{"formula": "Li2Sr2Sn3", "sg": "Cmcm, #63", "xc": "r2SCAN", "W_ad on MgO(001) (r2SCAN) [J/m2]": 0.34, "wetting ratio on MgO(001) (r2SCAN)": 0.28}